Simulation summary

r2SCAN with spin–orbit coupling run on orthorhombic Y2ZrO5 (Pnma, no. 62), hole transport finished: highest power factor over relaxation time (300 K) = 9.9 ×10¹⁰ W/(m K² s), highest power factor over relaxation time (600 K) = 23 ×10¹⁰ W/(m K² s), highest power factor over relaxation time (900 K) = 29 ×10¹⁰ W/(m K² s)